Q: What does PBEsol+D3 give for SrGaAlS4 (P4/nbm)?
A: The unit cell volume (14 atoms) is 313.6 Å³ and the volume per atom is 22.40 Å³.

Q: What does GGA-PBEsol give for Cu₂HgGeTe₂SSe (Cm)?
A: The unit cell volume is 390.5 Å³ and the number of formula units Z is 2.

Q: What does r²SCAN give for BaSrTi₂O₆ (R3m)?
A: The unit cell volume (hexagonal axes) is 374.7 Å³ and the number of atoms in the cell is 30.

Q: What does GGA-PBEsol give for NaLiBe2Sb2 (P-3m1)?
A: The unit cell volume (6 atoms) is 116.6 Å³ and the volume per atom is 19.43 Å³.

Task: estimate the r²SCAN result for NiMo6Te8 (P-1).
Answer: unit cell volume (15 atoms) 362.9 Å³

Q: What does MACE-MPA-0 (machine-learned potential) give for CSi₇ (Pm)?
A: The unit cell volume is 141.5 Å³ and the number of atoms in the cell is 8.

Task: estimate the GGA-PBE result for alpha-GaPO₄ (P3₁21).
Answer: unit cell volume (Z = 3) 244.6 Å³

Q: What does r²SCAN give for Sr₂MnMoO₆ (P2₁/c)?
A: The unit cell volume is 253.8 Å³, the number of formula units Z is 2 and the volume per atom is 12.69 Å³.